First-principles data

Ti6MnIn2 in P-62m by DFT (r2SCAN) => net moment per formula unit 0.00 μB
KLa4AlTiTa4O20 in P-1 by DFT (r2SCAN) => net moment per formula unit 0.00 μB
Cu2Be3P in R-3m by DFT (PBEsol) => net moment per formula unit 0.00 μB
rhombohedral Ca2Sr2KN2ClF2 in R3m by DFT (r2SCAN) => net moment per formula unit 0.00 μB
MnBe2C2 in P-3m1 by DFT (r2SCAN) => net moment per formula unit 0.00 μB
trigonal MgSc4B4N3 in P-3m1 by DFT (r2SCAN) => net moment per formula unit 0.00 μB
RuIrCo6 in Pmm2 by DFT (PBEsol) (remark: another spin order may be lower) => net moment per formula unit 8.31 μB
monoclinic IrN2 (iridium dinitride) in P21/c by r²SCAN+rVV10 => net moment per formula unit 0.00 μB
ZrMoSe2Te2 in P2/m by hybrid DFT (HSE06) (remark: another spin order may be lower) => net moment per formula unit 1.80 μB
perovskite UBaS3 by DFT (r2SCAN) => net moment per formula unit 2.0 μB
monoclinic IrCo5 in C2/m by hybrid DFT (HSE06) => net moment per formula unit 11.25 μB
SrLaNi2N2 in P-4m2 by r²SCAN+SOC => net moment per formula unit 1.01 μB